DFT-LDA run on C6H14AgN4O12 in P-1, +2% biaxial strain in the (001) plane (remark: doubtful: the average over energy may be far from the value at the Fermi level itself, and can even change the other way) finished: density of states within about 0.4 eV of the Fermi level = 0.112 states/eV per atom